| compound | symmetry | case | functional | remark | result |
|---|---|---|---|---|---|
| SrSi7N10 | Pc | Li on Sr's site | r²SCAN with HSE06 band edges | further charges may be stable | free-to-bound emission linewidth at 300 K (electron capture in charge state 0) 0.69 eV |
| Mg2ZnS3 | Cc, no. 9 | point defect Li_Zn | r²SCAN with HSE06 band edges | further charges may be stable | free-to-bound emission linewidth at 300 K (electron capture in charge state 0) 0.47 eV |
| double perovskite calcium magnesium tungstate | - | point defect Li_Mg | r²SCAN with HSE06 band edges | - | free-to-bound emission linewidth at 300 K (electron capture in charge state 0) 0.75 eV |
| 4H-silicon carbide | - | point defect Vac_C, 2a site at (0, 0, 0.19) | hybrid DFT (HSE06) | further charges may be stable | luminescence band width at 300 K for capture of a hole by the defect with charge +1 0.50 eV |
| strontium trisulfide | Aea2, no. 41 | point defect Cl_S, on the 8b lattice site at 0.14, 0.17, 0.64 | r²SCAN+rVV10 with HSE06 band edges | further charges may be stable | free-to-bound emission linewidth at 300 K (electron capture in charge state 0) 0.40 eV |
| defect chalcopyrite zinc aluminum telluride | - | point defect Te_Al, on the 2b lattice site at 0, 0, 0.5 | r²SCAN+rVV10 with HSE06 band edges | further charges may be stable | luminescence band width at 300 K for capture of a hole by the defect with charge -1 0.26 eV |
| In6WO12 | R-3, no. 148 | point defect Vac_O, at (0.02, 0.18, 0.88), Wyckoff 18f | DD-RSH-CAM | further charges may be stable | luminescence band width at 300 K for capture of a hole by the defect with charge +1 0.75 eV |
| Bi6TeO12 | R-3, no. 148 | point defect N_O, at (0.04, 0.17, 0.88), Wyckoff 18f | r²SCAN+rVV10 with HSE06 band edges | - | free-to-bound emission linewidth at 300 K (electron capture in charge state 0) 0.53 eV |